Computed values

r2SCAN+rVV10 with HSE06 band edges run on potassium lithium indium arsenide K2LiInAs2 [No. 64], As vacancy (VAs), Wyckoff position 8f (0, 0.1, 0.23), at the chemical potential limit most favorable to the defect (remark: further charges may be stable) finished: formation energy at the VBM for charge state +3 = 0.69 eV, formation energy at the VBM for charge state +2 = 0.28 eV, formation energy at the VBM for charge state +1 = 0.16 eV, formation energy at the VBM for charge state 0 = 1.20 eV, formation energy at the VBM for charge state -1 = 2.44 eV
r2SCAN+rVV10 with HSE06 band edges run on barium triselenide (BaSe3) [No. 113], As substituting for Se (AsSe), Wyckoff position 2c at (0, 0.5, 0.17), growth conditions giving the defect its lowest formation energy finished: formation energy at the VBM for charge state +1 = 0.37 eV, formation energy at the VBM for charge state 0 = 0.87 eV, formation energy at the VBM for charge state -1 = 1.74 eV
r2SCAN with HSE06 band edges run on InZnPS [No. 160], O substituting for P (OP), growth conditions giving the lowest defect formation energy (remark: further charges may be stable) finished: formation energy at the VBM for charge state +1 = 0.06 eV, formation energy at the VBM for charge state -1 = 2.88 eV
r2SCAN with HSE06 band edges run on AgIn5S8 [F-43m], Pr-on-Ag substitution, in the growth regime where the defect forms most readily (remark: further charges may be stable) finished: formation energy at the VBM for charge state +2 = -1.32 eV, formation energy at the VBM for charge state +1 = -0.41 eV, formation energy at the VBM for charge state 0 = 0.52 eV
r2SCAN with HSE06 band edges run on BaMg3C4O12 [No. 155], Li substituting for Mg (LiMg), growth conditions giving the lowest defect formation energy (remark: further charges may be stable) finished: formation energy at the VBM for charge state 0 = 0.57 eV, formation energy at the VBM for charge state -1 = 2.54 eV
r2SCAN with HSE06 band edges run on PZT 25/75 (Pb4ZrTi3O12) [No. 107], Tl substituting for Pb (TlPb), growth conditions giving the lowest defect formation energy (remark: further charges may be stable) finished: formation energy at the VBM for charge state +1 = 0.29 eV, formation energy at the VBM for charge state -1 = 1.77 eV
r2SCAN with HSE06 band edges run on Al2C3N6 [No. 167], Al interstitial (Al_i), host decomposition products as atomic reservoirs finished: formation energy at the VBM for charge state +3 = -3.25 eV, formation energy at the VBM for charge state +1 = 1.23 eV, formation energy at the VBM for charge state 0 = 4.63 eV, formation energy at the VBM for charge state -1 = 7.29 eV, formation energy at the VBM for charge state -2 = 11.42 eV
r2SCAN with HSE06 band edges run on MgCa2Li4Si2N6 [No. 12], Ca vacancy (VCa), growth conditions giving the lowest defect formation energy finished: formation energy at the VBM for charge state +2 = 3.55 eV, formation energy at the VBM for charge state +1 = 4.45 eV, formation energy at the VBM for charge state -1 = 5.95 eV, formation energy at the VBM for charge state -2 = 6.31 eV
r2SCAN with HSE06 band edges run on yttrium scandium oxide Y3ScO6 [No. 148], Mg substituting for Sc (MgSc), Wyck. 3a, frac. coords. 0 0 0, most defect-favoring growth limit finished: formation energy at the VBM for charge state +1 = 1.30 eV, formation energy at the VBM for charge state 0 = 1.79 eV, formation energy at the VBM for charge state -1 = 2.84 eV
r2SCAN with HSE06 band edges run on La4Si2O7Se3 [No. 141], P substituting for Si (PSi), growth conditions giving the lowest defect formation energy finished: formation energy at the VBM for charge state +1 = -0.68 eV, formation energy at the VBM for charge state -1 = 4.41 eV
r2SCAN with HSE06 band edges run on sillenite TiBi12O20, Al substituting for Ti (AlTi), growth conditions giving the lowest defect formation energy finished: formation energy at the VBM for charge state +1 = 1.20 eV, formation energy at the VBM for charge state -1 = 1.86 eV
r2SCAN with HSE06 band edges run on Lu3Al5O12 garnet, Lu interstitial (Lu_i), growth conditions giving the lowest defect formation energy (remark: further charges may be stable) finished: formation energy at the VBM for charge state +3 = -5.47 eV, formation energy at the VBM for charge state +1 = 5.38 eV
r2SCAN with HSE06 band edges run on AuBaSF [No. 67], interstitial H (H_i), growth conditions giving the lowest defect formation energy finished: formation energy at the VBM for charge state +1 = 0.87 eV, formation energy at the VBM for charge state 0 = 2.23 eV, formation energy at the VBM for charge state -1 = 3.63 eV
r2SCAN with HSE06 band edges run on KTP-type potassium germanyl phosphate, interstitial H (H_i), growth conditions giving the lowest defect formation energy finished: formation energy at the VBM for charge state +1 = -2.33 eV, formation energy at the VBM for charge state -1 = 6.56 eV
r2SCAN+rVV10 with HSE06 band edges run on Na14Mg2Te9 [P-3], interstitial Te, in the growth that favours it most (remark: further charges may be stable) finished: formation energy at the VBM for charge state +3 = 0.14 eV, formation energy at the VBM for charge state +2 = -0.30 eV, formation energy at the VBM for charge state +1 = 0.32 eV, formation energy at the VBM for charge state 0 = 0.87 eV, formation energy at the VBM for charge state -1 = 2.95 eV, formation energy at the VBM for charge state -2 = 5.38 eV
r2SCAN with HSE06 band edges run on ferroelectric lithium tantalate [No. 161], interstitial N (N_i), growth conditions giving the lowest defect formation energy finished: formation energy at the VBM for charge state +5 = -4.30 eV, formation energy at the VBM for charge state +4 = -3.16 eV, formation energy at the VBM for charge state +3 = -1.72 eV, formation energy at the VBM for charge state 0 = 5.42 eV, formation energy at the VBM for charge state -1 = 8.72 eV, formation energy at the VBM for charge state -2 = 12.98 eV
r2SCAN+rVV10 with HSE06 band edges run on magnesium cadmium zinc selenide Mg2CdZnSe4 [No. 121], Se vacancy (VSe), growth conditions giving the lowest defect formation energy finished: formation energy at the VBM for charge state +2 = -0.52 eV, formation energy at the VBM for charge state +1 = 1.10 eV, formation energy at the VBM for charge state 0 = 2.22 eV, formation energy at the VBM for charge state -1 = 5.15 eV, formation energy at the VBM for charge state -2 = 8.19 eV
r2SCAN with HSE06 band edges run on Mg3SrSiN4 [No. 88], N vacancy (VN), Wyckoff position 16f (0.05, 0.08, 0.2), at the chemical potential limit most favorable to the defect (remark: further charges may be stable) finished: formation energy at the VBM for charge state +3 = -2.43 eV, formation energy at the VBM for charge state +2 = -1.94 eV, formation energy at the VBM for charge state +1 = -0.88 eV, formation energy at the VBM for charge state 0 = 2.53 eV, formation energy at the VBM for charge state -1 = 6.51 eV
r2SCAN with HSE06 band edges run on Sr2Bi2O5 [P21/m], Sn on Bi's site, site 2e at 0.62 0.25 0.04, in the growth that favours it most finished: formation energy at the VBM for charge state 0 = 1.77 eV, formation energy at the VBM for charge state -1 = 3.43 eV
r2SCAN with HSE06 band edges run on anatase TiO2 [I41/amd], interstitial F, in the growth that favours it most finished: formation energy at the VBM for charge state +1 = 0.22 eV, formation energy at the VBM for charge state 0 = 3.13 eV, formation energy at the VBM for charge state -1 = 4.59 eV
r2SCAN+rVV10 with HSE06 band edges run on AgZnGaTe3 [Cm], Te vacancy, site 2a at 0.5 0 0.73, in the growth that favours it most finished: formation energy at the VBM for charge state +2 = 2.21 eV, formation energy at the VBM for charge state +1 = 2.54 eV, formation energy at the VBM for charge state 0 = 1.77 eV, formation energy at the VBM for charge state -1 = 2.35 eV, formation energy at the VBM for charge state -2 = 3.10 eV
r2SCAN with HSE06 band edges run on lithium praseodymium oxide LiPrO2 [No. 14], Fe substituting for Li (FeLi), growth conditions giving the lowest defect formation energy (remark: further charges may be stable) finished: formation energy at the VBM for charge state -3 = 16.36 eV
r2SCAN with HSE06 band edges run on copper tantalum niobium selenide Cu6TaNbSe8 [No. 216], Ta vacancy (VTa), growth conditions giving the lowest defect formation energy finished: formation energy at the VBM for charge state -1 = 2.96 eV, formation energy at the VBM for charge state -2 = 4.80 eV, formation energy at the VBM for charge state -3 = 7.58 eV
r2SCAN with HSE06 band edges run on AgZn3GaS5 [P1], F on S's site, site 1a at 0.1 0.13 0.4, in the growth that favours it most finished: formation energy at the VBM for charge state +1 = 0.06 eV, formation energy at the VBM for charge state 0 = 2.28 eV, formation energy at the VBM for charge state -1 = 3.96 eV